Computed values

crystal & space group & system & functional & remark & result & measured \\
\hline
AcCrAsO6 & C2, #5 & - & r²SCAN+U & - & nearest-neighbour bond length d(As–O) 1.82 Å; nearest-neighbour bond length d(Cr–O) 1.84 Å; nearest-neighbour bond length d(Ac–O) 2.50 Å & - \\
Cu2CdGeTeSe3 & Cm & N on Te's site & HSE06 hybrid DFT & - & trap level E_t − E_v (0/−) 0.04 eV; trap depth E_c − E_t (0/−) 0.76 eV & - \\
lanthanum borogermanate & P31, #144 & antisite Ge on the La sublattice & DD-RSH-CAM & - & trap level E_t − E_v (+/−) 3.21 eV; trap depth E_c − E_t (+/−) 4.72 eV & - \\
AlCu & P6/mmm & -1.2% uniaxial strain along [1-100] & r2SCAN meta-GGA & doubtful: the k-mesh, or the interpolation on it, may be too coarse & c 4.144 Å & - \\
wurtz-kesterite copper zinc silicon sulfide & - & +1.2% isotropic strain within the (100) plane & r2SCAN meta-GGA & - & maximum first-shell bond length around copper 2.347 Å; (100) out-of-plane strain -1.073 % & - \\
Ni3Fe4(PO4)6 & P-1, #2 & - & r²SCAN+U shifted to the HSE06 gap & - & refractive index extrapolated to infinite wavelength 1.85; electronic part of the relative permittivity (ε_el) 3.41; 589 nm refractive index 1.90; Δn (long-wavelength limit) 0.050; birefringence value (Δn) at λ = 589 nm 0.059; constringence 20 & - \\
Ba2In3Ge & Cm, #8 & - & r2SCAN meta-GGA & - & theoretical E_gap 0.0 eV & - \\
TlCuIrBr6 & C2 & - & r²SCAN+rVV10 shifted to the HSE06 gap & - & theoretical absorption onset relative to the band gap 0.07 eV; photon energy hν at the 10 per micron onset of direct absorption 1.32 eV; direct contribution to the absorption coefficient at 589 nm 12 per μm; photovoltaic efficiency limit of a 0.5 μm film from direct optical transitions 30.3 % & - \\
beta-tellurium dioxide & - & - & r²SCAN+rVV10 shifted to the HSE06 gap & - & refractive index n_a at 589 nm 2.26; index of refraction for b-polarized light (589 nm) 2.43; n_c(589 nm) 2.18 & refractive index = 2.18 (tellurite, orthorhombic, at 671 nm) \\
ordered YSe0.75S0.25 & Pm-3m, #221 & - & r2SCAN meta-GGA & - & elastic modulus c11 216 GPa; elastic modulus c12 23.5 GPa; elastic modulus c44 18.8 GPa & - \\
Cr5B3 & I4/mcm, #140 & pressurized to 12 GPa & r2SCAN meta-GGA & - & density of states N(E) averaged over approximately E_F ± 0.4 eV 0.710 states/eV per atom & - \\
orthorhombic barium chloride & Pnma, #62 & - & r2SCAN meta-GGA & - & magnetic moment 0.0 μB per atom & - \\